Calculated properties

compound	space group	theory	result
TaP	Cmcm	DFT (LDA)	unit cell volume 117.0 Å³; number of atoms in the cell 8
PdAl2	Im-3m	DFT (r2SCAN)	volume of the unit cell (42 atoms) 682.5 Å³; volume per atom 16.25 Å³
Ba3Bi2S8	P-3m1	MS1	volume of the conventional unit cell 400.9 Å³; number of atoms in the cell 13
Ag2CoO5	C2/c	DFT (r2SCAN)	volume of the unit cell (Z = 4) 365.4 Å³
LaNb2Ru3	P4/mmm	r²SCAN+SOC	unit cell volume (6 atoms) 108.0 Å³; volume per atom 18.00 Å³
Zr3Au2	I4/mmm	DFT (PBEsol)	unit cell volume (10 atoms) 199.1 Å³
TiRuCN	P-3m1	optB88-vdW	cell volume V (Z = 2) 81.50 Å³
FeCo3	Fm-3m	PET-OMat-S (machine-learned potential)	unit cell volume (16 atoms) 179.7 Å³
LaTiSbO6	P312	r²SCANh	unit cell volume 121.8 Å³; number of formula units Z 1
antifluorite K2Se	Fm-3m	PW91	cell volume V 453.6 Å³; number of atoms in the cell 12; volume per atom 37.80 Å³
ordered Cs2PtSTe0.5Se0.5	Cm	DFT (r2SCAN)	unit cell volume (20 atoms) 649.7 Å³
δ-GaSe	-	MACE-MPA-0+D3(BJ) (machine-learned potential)	unit cell volume 395.4 Å³; number of formula units Z 8
SmCo2ZnGa	P4/nmm	DFT (PBE)	unit cell volume 165.3 Å³; number of formula units Z 2; volume per atom 16.53 Å³
zinc-blende GaSb	F-43m	DFT (LDA)	unit cell volume 225.2 Å³; number of atoms in the cell 8
Pd12AgBi3	P4/mmm	DFT (r2SCAN)	unit cell volume 269.1 Å³; number of atoms in the cell 16
Ag3BiTe4	I4/mmm	DFT (PBEsol)	unit-cell volume (Z = 2) 416.5 Å³
VZn3	P63/mmc	r²SCAN+D3(BJ)-ATM	volume of the conventional unit cell (8 atoms) 108.7 Å³; volume per atom 13.59 Å³
Rh6Sn5Bi	P31m	DFT (r2SCAN)	volume of the conventional unit cell 235.3 Å³; number of formula units Z 1
ordered Cd0.5Hg0.5Se	I-42d	B1WC	volume of the unit cell (16 atoms) 452.2 Å³
AgB3O5	P21212	hybrid DFT (HSE06)	volume of the conventional unit cell (Z = 2) 182.5 Å³; volume per atom 10.14 Å³
AlZr3Ti5WO20	P-1	DFT (r2SCAN)	volume of the conventional unit cell 632.4 Å³; number of formula units Z 2
Hf2TiN3	P-3m1	DFT (PBE)	conventional cell volume (6 atoms) 66.38 Å³; volume per atom 11.06 Å³
LaIrGe	I41md	SevenNet-l3i5 (machine-learned potential)	volume of the conventional unit cell 277.9 Å³; number of atoms in the cell 12
KCo2Cd6In3	P6/mmm	DFT (PBE)	volume of the unit cell 289.3 Å³; number of atoms in the cell 12
ZrMoSi2C4	P3m1	mBEEF	volume of the unit cell 98.95 Å³; number of formula units Z 1; volume per atom 12.37 Å³
Ti2V2GaC3	P63/mmc	DFT (r2SCAN)	unit cell volume (16 atoms) 176.3 Å³
Li2AgAsS4	I-42m	vdW-DF-C09	volume of the unit cell 332.5 Å³; number of formula units Z 2; volume per atom 20.78 Å³
ZnIn2SnSb4	I-42m	HSE06+D3	unit cell volume (16 atoms) 507.8 Å³; volume per atom 31.74 Å³
FeO	I41md	r²SCAN+U	unit-cell volume (Z = 4) 79.92 Å³
GeSiO4	C2221	SevenNet-0 (machine-learned potential)	cell volume V (24 atoms) 368.6 Å³
Li6CoCl8	Fm-3m	DFT (PBE)	unit-cell volume (Z = 4) 1090 Å³
ZrTiN2	P-6m2	MACE-MPA-0 (machine-learned potential)	cell volume 43.34 Å³; number of formula units Z 1